Simulation summary

CuAu$_{5}$ (space group P-62m), point defect Zn$_{\mathrm{Au}}$ (next to 9 Au and 3 Cu), 1 in 30; r2SCAN (remark: doubtful); substitution energy E$_{sub}$ -0.56 eV
ZnGa3Al12 (space group P4/mmm), Cd substituting for Al (site 3 of 5), 1 in 24; PET-MAD-S 1.6 (machine-learned potential); substitution energy E$_{sub}$ 0.46 eV
TiSe$_{2}$O$_{6}$ (space group R3), point defect Bi$_{\mathrm{Ti}}$, 1 in 4; LDA (remark: doubtful: it includes the strain energy of another functional's geometry); substitution energy E$_{sub}$ 7.06 eV
ordered Si$_{0.5}$Sn$_{0.5}$ (space group Pm), point defect As$_{\mathrm{Sn}}$ (site 3 of 6), 1 in 12; r2SCAN (remark: doubtful); substitution energy E$_{sub}$ -0.20 eV
In$_{2}$Pt$_{8}$P (space group Cmmm), point defect Ag$_{\mathrm{In}}$, 1 in 6; r2SCAN; substitution energy E$_{sub}$ 2.06 eV
MoAl4 (space group Cm), Cu substituting for Mo (10-fold site), 1 in 6; PET-OMAD-S (machine-learned potential); substitution energy E$_{sub}$ 1.33 eV
GaPt$_{6}$Ti (space group P4/mmm), point defect Au$_{\mathrm{Pt}}$ (next to 2 Ga, 8 Pt and 2 Ti), 1 in 24; r2SCAN; substitution energy E$_{sub}$ 0.72 eV
MoWSeTe$_{3}$ (space group P-6m2), vanadium substitutional on tungsten (next to 6 Te), 1 in 6; PET-OMat-S (machine-learned potential) (remark: doubtful: it includes the strain energy of another functional's geometry); substitution energy E$_{sub}$ -0.74 eV
Zn$_{8}$NbTi$_{3}$ (space group P3m1), point defect Ni$_{\mathrm{Zn}}$ (site 1 of 4), 1 in 24; r2SCAN+rVV10 (remark: doubtful: it includes the strain energy of another functional's geometry); substitution energy E$_{sub}$ -0.03 eV
Sc8As3Se4 (space group C2/m), Sn substituting for As (site 2 of 2), 1 in 6; PBEsol; substitution energy E$_{sub}$ 2.07 eV
Ga$_{7}$P$_{3}$Sb$_{4}$ (space group Cm), point defect Cd$_{\mathrm{Ga}}$ (site 1 of 7), 1 in 21; r2SCAN; substitution energy E$_{sub}$ 0.85 eV
In$_{8}$P$_{4}$As$_{3}$Sb (space group P3m1), point defect S$_{\mathrm{As}}$ (site 3 of 3), 1 in 9; LDA (remark: doubtful: it includes the strain energy of another functional's geometry); substitution energy E$_{sub}$ -0.18 eV